Computed values

When Rb2SnBi [Pbcm] is calculated with r2SCAN+rVV10, the ⟨q_Bader⟩(Rb) is 0.71 e, the ⟨q_Bader⟩(Sn) is -0.34 e and the ⟨q_Bader⟩(Bi) is -1.08 e.
When a randomly mixed alloy of Ru₀.₇₅Re₀.₂₅ [P6₃/mmc, No. 194] is calculated with r2SCAN, the mixing energy is -50.4 meV atom⁻¹, the regular-solution coefficient of the mixing energy is -0.269 eV per shared site, the ρ is 14.74 g/cm^3 and the relative volume deviation from Vegard's law is -0.1 %.
When a freestanding sheet of titanium disulfide (TiS₂) [P6₃mc, No. 186] (2L) is calculated with optPBE-vdW, the cleavage energy is 0.36 J/m^2.
We ran PBEsol on Li₃Ga [Fm3̄m, No. 225] and found that its E_form is -0.21 eV per atom.
When the Li₅NbO₅ (110) surface [C2/m, No. 12] (terminated by a half-occupied layer of O over 2 Li) is calculated with r2SCAN, the outward displacement of the outermost O atoms relative to the slab centre is -0.03 Å.
We ran r2SCAN on hafnium disulfide (HfS₂) [Fd3̄m, No. 227] and found that its convex hull distance ΔE_hull is 9 meV atom⁻¹, its cohesive energy of the solid is 5.89 eV per atom, its ρ is 5.80 g/cm^3 and its heat of formation with spin-orbit effects included is -1.793 eV per atom. When HfS2 (P-3m1) is measured, the density is 6.03 g/cm³.
We ran band alignment in G0W0 (on r2SCAN's bands) on the Ba₃CaZr₄O₁₂ (310) surface [I4mm, No. 107] and found that its surface G₀W₀ ionisation potential (IP) is 6.41 eV and its surface electron affinity from one-shot GW is 1.15 eV.
When BaMg₂AgZn [I4mm, No. 107] is calculated with PBEsol, the DOS near E_F (about ±0.4 eV) is 0.665 states/eV per atom.
When NaCl-type yttrium bismuthide is calculated with r2SCAN+rVV10, the Drude plasma energy ħΩ_p is 2.21 eV, the v_F,rms is 7.16 ×10⁵ m/s and the ρ·λ is 74.0 ×10⁻¹⁶ Ω m².
We ran r2SCAN on LaNi₂Sn₂ [I4/mmm, No. 139] and found that its n(La 5d) per atom summed over filled states is 2.2, its La 5d-band center vs. E_F (occupied states) is -2.18 eV, its n(La 4f) per atom summed over filled states is 0.2, its La 4f-band center vs. E_F (occupied states) is -1.66 eV, its n(Ni 3d) per atom summed over filled states is 8.9 and its Ni 3d-band center vs. E_F (occupied states) is -1.63 eV.
We ran r2SCAN on NaFeNbS₃ [P2₁/m, No. 11] and found that its ΔE to next VB (same spin) is 0.06 eV.
We ran r2SCAN on Tl₃HgNi₄O₁₄ [R3̄m, No. 166] and found that its calculated bandgap is 0.11 eV.
We ran r2SCAN on Co2RuGaC [P4/mmm] and found that its V/N is 11.2 A^3/atom.
When PtCu₅ [Cmmm, No. 65] is calculated with r2SCAN, the calculated electronic band gap E_g with SOC included is 0.00 eV.
When a randomly mixed alloy of SrHf₀.₂₅Zr₀.₇₅O₃ [I4/mcm, No. 140] is calculated with r2SCAN (remark: The cell didn't keep the structure that is given, since the atoms of one kind of site moved 0.36 Å together, so its values are those of a distorted form), the E_form is -3.60 eV per atom.
We ran r2SCAN+rVV10 on C₁₁H₁₁NO₆ [P1̄, No. 2] and found that its energy spacing of the two uppermost valence bands is 0.05 eV.
We ran r2SCAN+rVV10 shifted to the HSE06 gap on C₁₁H₁₁N₃O [P2₁, No. 4] and found that its static index of refraction (electronic only) is 1.85, its clamped-ion dielectric permittivity ε(∞) is 3.42, its n(589 nm) is 1.94, its birefringence in the long-wavelength limit is 0.579, its birefringence Δn at 589 nm is 0.700 and its V_d is 11.
We ran r2SCAN on AgRuO₄ [P1̄, No. 2] and found that its ⟨q_Bader⟩(Ag) is 0.93 e, its ⟨q_Bader⟩(Ru) is 2.11 e and its ⟨q_Bader⟩(O) is -0.76 e.
We ran r2SCAN on Rb8In11 [R-3c] and found that its orbital-resolved DOS at E_F for In 5s (eV⁻¹ per In atom) is 0.028 and its orbital-resolved DOS at E_F for In 5p (eV⁻¹ per In atom) is 0.27.
When BaPd₆Si₄ [P6̄m2, No. 187] is calculated with r2SCAN, the Bader volume averaged over Ba sites is 21.9 Å³, the Bader volume averaged over Pd sites is 17.2 Å³ and the Bader volume averaged over Si sites is 13.3 Å³.
When v_{Si} in Ag₂CdSiTe₄ [I4̄2m, No. 121] is calculated with HSE06 (remark: further charges may be stable), the charge-state transition level (-1/+2) referenced to the VBM is 0.64 eV, the charge-state transition level (-1/+2) under the CBM is 0.47 eV, the charge-state transition level (-2/-1) referenced to the VBM is 0.67 eV, the charge-state transition level (-2/-1) under the CBM is 0.44 eV, the charge-state transition level (-3/-2) referenced to the VBM is 0.96 eV and the charge-state transition level (-3/-2) under the CBM is 0.15 eV.
When perovskite rubidium cobalt fluoride is calculated with AM05 (remark: the same as without the splitting, since it is a metal in AM05), the maximum phonon frequency at Γ with the non-analytical term correction is 356 1/cm.
When TiMn₆Si₆ [P6/mmm, No. 191] is calculated with r2SCAN, the main component V_zz of the EFG tensor at Ti is -0.84 ×10²¹ V/m², the η_Q(Ti) is 0.00, the absolute value of the nuclear quadrupole coupling constant of titanium is 5.00 MHz, the position of the highest-frequency peak in the titanium NQR spectrum is 1.07 MHz, the main component V_zz of the EFG tensor at Mn is -6.75 ×10²¹ V/m² and the η_Q(Mn) is 0.34.
We ran r2SCAN with spin–orbit coupling on Hf₂MoCo [P4/mmm, No. 123] and found that its local orbital moment on Co for spin quantisation along the c axis is 0.066 Bohr magnetons and its μ_orb of Co (spins ∥ a) is 0.064 Bohr magnetons.
We ran r2SCAN on euclase (BeAlSiO₄(OH)) and found that its convex hull distance ΔE_hull is 0.0 meV atom⁻¹, its cohesive energy of the solid is 5.97 eV per atom and its ρ is 3.09 g/cm^3. As measured, it has a density of 3 g/cm³ (euclase).
We ran PBEsol on NaAuS₂ [C2/m, No. 12] and found that its lowest zone-center optical phonon frequency (negative if imaginary) is 96.60 1/cm, its average κ_L at 300 K is 5.270 W m⁻¹ K⁻¹ and its mean phonon thermal conductivity κ_ph at 300 K, excluding phonon-isotope scattering is 5.283 W m⁻¹ K⁻¹.
When MoB3 [R-3m] is calculated with r2SCAN, the a is 5.206 Å, the cell parameter along the c axis is 9.350 Å, the ρ is 5.829 g/cm^3 and the ⟨d_NN⟩ is 1.871 Å.
We ran r2SCAN on CaMg₉Ga₃ [C2/m, No. 12] and found that its main component V_zz of the EFG tensor at Ca is -1.30 ×10²¹ V/m², its η_Q(Ca) is 0.38, its absolute value of the nuclear quadrupole coupling constant of calcium is 1.28 MHz and its position of the highest-frequency peak in the calcium NQR spectrum is 0.271 MHz.
When BaCuBiAs [P4/nmm, No. 129] is calculated with r2SCAN+rVV10, the absolute value of the nuclear quadrupole coupling constant of copper is 1.12 MHz, the position of the highest-frequency peak in the copper NQR spectrum is 0.562 MHz, the main component V_zz of the EFG tensor at Bi is -84.4 ×10²¹ V/m², the η_Q(Bi) is 0.00, the absolute value of the nuclear quadrupole coupling constant of bismuth is 862 MHz and the position of the highest-frequency peak in the bismuth NQR spectrum is 144 MHz.
When Li₃LaAg₄ [R3̄m, No. 166] is calculated with PBEsol, the calculated bandgap is 0.00 eV.
We ran PBEsol on Zr₂PdAs₃ [P4̄m2, No. 115] and found that its V/N is 18.3 A^3/atom.
When Li₅AgCu₄ [Cmmm, No. 65] (uniaxial strain ∥ [100]: -2.25%) is calculated with r2SCAN (remark: doubtful), the strain energy is 1.674 meV atom⁻¹.